At the r2SCAN+rVV10 level, the (31-1) surface of YNb2O6 [C2/m] shows a surface energy of 1.11 J/m².

According to r2SCAN + spin-orbit coupling, electrons in N₂H₇GaF₄ [C2/m, no. 12] has a highest power factor over relaxation time (300 K) of 3.0 ×10¹⁰ W/(m K² s), a highest power factor over relaxation time (600 K) of 8.3 ×10¹⁰ W/(m K² s) and a highest power factor over relaxation time (900 K) of 15 ×10¹⁰ W/(m K² s).